First-principles data

Ba2ZnMoO6 [Fm-3m] | r²SCAN+rVV10 | volume of the unit cell 527.6 Å³ | number of formula units Z 4 | volume per atom 13.19 Å³
Pd2InMg [Fm-3m] | GGA-PBEsol | volume of the unit cell 261.3 Å³ | number of atoms in the cell 16 | volume per atom 16.33 Å³
Pb2Cd3SnS6 [P3m1] | GGA-PBEsol | volume of the unit cell 266.9 Å³ | number of formula units Z 1 | volume per atom 22.24 Å³
MgZn7S8 [P3m1, No. 156] | GGA-PBE | volume of the unit cell 328.9 Å³ | number of formula units Z 1
KPt2F11 [Ibam, No. 72] | r²SCAN | volume of the unit cell 958.7 Å³ | number of formula units Z 4 | volume per atom 17.12 Å³
GeSb2O5 [Cmc21, No. 36] | HSE | volume of the unit cell 472.6 Å³ | number of formula units Z 4 | volume per atom 14.77 Å³
Zn3STe2 [P3m1, No. 156] | GGA-PBEsol | volume of the unit cell (6 atoms) 149.1 Å³
Cd2PbS2Se [P1, No. 1] | PET-OMAD-S (machine-learned potential) | volume of the unit cell (12 atoms) 281.5 Å³ | volume per atom 23.46 Å³
La2ZnSb [Amm2] | r²SCAN+rVV10 | volume of the unit cell 235.7 Å³ | number of formula units Z 2
Co2Al2GaSi [Imma, No. 74] | MACE-MPA-0 (machine-learned potential) | volume of the unit cell 333.8 Å³ | number of formula units Z 4
Sr3Au4P2 [C2/m, No. 12] | r²SCAN | volume of the unit cell (Z = 2) 430.4 Å³
SnBr4 [P-43m] | HSE06+D3 | volume of the unit cell (5 atoms) 210.0 Å³
CoCuFe4O8 [F-43m, No. 216] | GGA-PBEsol | volume of the unit cell (Z = 4) 518.3 Å³ | volume per atom 9.255 Å³
PtAl [R-3m, No. 166] | r²SCAN | volume of the unit cell (hexagonal axes, 6 atoms) 88.77 Å³
RbCa2AsSe [I-4m2, No. 119] | r²SCAN | volume of the unit cell (Z = 2) 406.0 Å³
Nb2As3P [C2/m, No. 12] | GGA-PBE | volume of the unit cell (24 atoms) 428.5 Å³